First-principles data

GeSi5C2 [P3m1]
functional: DFT (r2SCAN)
unit cell volume: 120.5 Å³
number of formula units Z: 1

trigonal Se [P3121]
functional: DFT (PBE)
conventional cell volume (3 atoms): 88.56 Å³